DFT results

## Ta4CoAl in P4/mcc
r2SCAN meta-GGA results
energy above hull (E_hull): 53 meV/atom
E_coh: 6.89 eV per atom
density of states at the Fermi level: 0.89 per eV per atom
unrenormalised electronic heat capacity coefficient: 12.54 mJ/(mol K²)
calculated density: 13.71 g/cc
formation energy with SOC: -0.207 eV per atom

## bismuth magnesium nickel oxide BiMgNi₂O₆ in R3, rhombohedral
r²SCAN+rVV10, harmonic results
ω_upper/ω_lower of the lowest phonon gap (r2SCAN, 1 if none): 1.16
zero-point energy EZP from r2SCAN phonons: 65.0 meV/atom
DFT (r2SCAN) vibrational entropy at T = 298 K: 180 J/(mol K)

## VZnAl₂ intermetallic in I4̄m2, tetragonal
PBEsol+DMFT results
linear specific heat coefficient γ: 7.188 mJ/(mol K²)

## ordered Ga₀.₂₅Al₁.₇₅O₃ in R3̄, rhombohedral
r2SCAN meta-GGA results
S_vib(50 K): 0.5 J/(mol K)
S_vib(100 K): 5.5 J/(mol K)
S_vib(200 K): 28.0 J/(mol K)
S_vib(298 K): 54.5 J/(mol K)
S_vib(600 K): 123.0 J/(mol K)
S_vib(1000 K): 182.0 J/(mol K)